At the r2SCAN+rVV10 level, HgAlSbTe [R3m, #160] shows a volume of the conventional unit cell (hexagonal axes, 12 atoms) of 379.3 Å³.

At the SCAN level, Ba2Ca2P2O [I4/mmm, #139] shows a unit cell volume of 360.0 Å³ and a number of atoms in the cell of 14.

According to DFT (PBEsol), La3AuGa2 [P4/mmm, #123] has a unit cell volume (Z = 1) of 153.0 Å³.

According to r2SCAN+rVV10, SmCuS2 [P21/c, #14] has a unit-cell volume of 305.0 Å³ and a number of atoms in the cell of 16.

At the r2SCAN meta-GGA level, Hf3Mo3Sn2 [R32] shows a cell volume (hexagonal axes, 24 atoms) of 450.2 Å³.

At the DFT-LDA level, Cd2SSe [P3m1, #156] shows a unit-cell volume of 205.2 Å³ and a number of atoms in the cell of 8.

At the r2SCAN meta-GGA level, Yb2SnNbO6 [C2/m, #12] shows a conventional cell volume of 285.6 Å³, a number of atoms in the cell of 20 and a volume per atom of 14.28 Å³.

According to PET-OMat-S (machine-learned potential), WIrO4 [Cmmm, #65] (remark: doubtful: it relaxed to a cell whose proportions differ from the given one's by over 8%) has a conventional cell volume of 138.4 Å³ and a number of atoms in the cell of 12.

According to MACE-MPA-0 (machine-learned potential), Al4As3Sb [Pm, #6] has a conventional cell volume of 198.3 Å³, a number of formula units Z of 1 and a volume per atom of 24.78 Å³.

According to DFT (PBEsol), LiCuGa2Se4 [I-42m] has a volume of the unit cell of 351.4 Å³ and a number of formula units Z of 2.

At the r2SCAN meta-GGA level, V5Ge3 [P63/mcm, #193] (remark: doubtful) shows a unit cell volume of 225.9 Å³, a number of atoms in the cell of 16 and a volume per atom of 14.12 Å³.

At the WC level, TiAl2 [I41/amd] shows a cell volume (24 atoms) of 376.1 Å³.

At the DFT (PBE) level, CrReO6 [P4/mmm, #123] shows a unit cell volume of 101.8 Å³, a number of formula units Z of 1 and a volume per atom of 12.72 Å³.

According to HSE06 hybrid DFT, TiNiGe half-Heusler has a cell volume V (12 atoms) of 176.0 Å³ and a volume per atom of 14.67 Å³.

At the r2SCAN meta-GGA level, Ti8C2N3 [C2/m, #12] shows a unit cell volume of 308.0 Å³, a number of formula units Z of 2 and a volume per atom of 11.85 Å³.

At the DFT (PBE) level, Cr3GaO [Pm-3m, #221] shows a unit cell volume (Z = 1) of 56.23 Å³ and a volume per atom of 11.25 Å³.

According to optB86b-vdW, PaON [Pnma, #62] has a conventional cell volume (Z = 4) of 157.6 Å³.

According to r2SCAN+rVV10, MgHfIrGa [F-43m, #216] has a cell volume of 256.3 Å³ and a number of atoms in the cell of 16.

At the r2SCAN+U level, Na4Fe5O10 [C2/m, #12] shows a volume of the unit cell (38 atoms) of 420.7 Å³.

According to rev-vdW-DF2, InTe3 [Cmcm, #63] has a conventional cell volume of 502.5 Å³ and a number of formula units Z of 4.

According to DFT-LDA, rock-salt ScP [Fm-3m] has a volume of the conventional unit cell of 140.8 Å³, a number of atoms in the cell of 8 and a volume per atom of 17.60 Å³.

At the r2SCAN+U+rVV10 level, TiCO3 [P-1] shows a unit cell volume (Z = 16) of 897.6 Å³ and a volume per atom of 11.22 Å³.

According to HSE06 hybrid DFT, HfIrNi2Ge2 [P4mm, #99] has a volume of the unit cell (Z = 1) of 85.21 Å³.

At the PET-OMat-S (machine-learned potential) level, NaIn2I2Cl [C2/c, #15] shows a unit cell volume of 856.2 Å³ and a number of formula units Z of 4.